Calculated properties

- ErCr₂Si₂ (erbium chromium silicide) in I4/mmm: r2SCAN meta-GGA 5d orbital population per Er atom (occupied states) 2.2, DOS-weighted average of E − E_F over occupied Er 5d states -2.55 eV, 3d orbital population per Cr atom (occupied states) 5.0, DOS-weighted average of E − E_F over occupied Cr 3d states -2.01 eV, 3p orbital population per Si atom (occupied states) 3.1, DOS-weighted average of E − E_F over occupied Si 3p states -3.13 eV
- C23H16S in P-1: r2SCAN+rVV10 ΔE_hull 141 meV/atom, cohesive energy E_c 5.43 eV atom⁻¹, theoretical density 1.39 g/cc
- bismuth oxysulfide in Pnnm, holes: HSE06+SOC Seebeck coefficient α for a doping density of 1e+18/cm³ at room temperature 584 μV K⁻¹, Seebeck coefficient α for a doping density of 1e+19/cm³ at room temperature 386 μV K⁻¹, Seebeck coefficient α for a doping density of 1e+20/cm³ at room temperature 192 μV K⁻¹, Seebeck coefficient α for a doping density of 1e+21/cm³ at room temperature 99 μV K⁻¹
- YZnGe (yttrium zinc germanide) in P6₃/mmc: r2SCAN meta-GGA incompressibility 87 GPa
- Ti5Co6Cu in Immm, -3% uniaxial strain along [001]: r2SCAN meta-GGA largest Ti–ligand distance in the first coordination shell 3.137 Å, strain averaged over the two transverse directions 1.176 %
- In₄Bi₂SbSe in I4̄2m: r2SCAN meta-GGA theoretical density 6.092 g/cc, mean nearest-neighbour (NN) spacing 2.841 Å, cell parameter a 6.680 Å, cell parameter along the c axis 13.17 Å, mean nearest-neighbour (NN) distance of antimony for a coordination number of 4 2.881 Å, mean nearest-neighbour (NN) distance of bismuth for a coordination number of 4 2.918 Å
- KBe₂B₃O₇ in C2/c, holes: r2SCAN+SOC Seebeck coefficient α for a doping density of 1e+18/cm³ at 900 K 835 μV K⁻¹, Seebeck coefficient α for a doping density of 1e+19/cm³ at 900 K 637 μV K⁻¹, Seebeck coefficient α for a doping density of 1e+20/cm³ at 900 K 439 μV K⁻¹, Seebeck coefficient α for a doping density of 1e+21/cm³ at 900 K 242 μV K⁻¹
- K(110)–TaN(101̄0) (tungsten carbide type) interface: r2SCAN+rVV10 W_sep 1.17 J m-2, work of adhesion (lesser of the work of separation and twice the metal surface energy) 0.26 J m-2, Young contact angle θ_Y 0 °, equilibrium interfacial distance d_0 2.49 Å
- ordered BaMg₀.₅Zn₃.₅ in P4̄m2: r2SCAN meta-GGA V/N 23 A^3/atom
- a-Si₃₂C₅₇H₁₁ (2.362 g/cm3): r2SCAN+rVV10 (remark: a learned potential made the glass) modulus of elasticity 189.760 GPa, mean nearest-neighbour bond distance 1.809 Å, formation energy 0.337 eV atom⁻¹, P -1.926 GPa
- Na2HgBr2Cl2 in Cmmm: AM05 (remark: doubtful) harmonic mean of the directional hole effective masses 1.074 m₀
- Rb₂In₂Sb₂O in C2/m: r2SCAN+rVV10 In–O nearest-neighbor distance 2.09 Å, In–Sb nearest-neighbor distance 2.86 Å, Rb–O nearest-neighbor distance 3.10 Å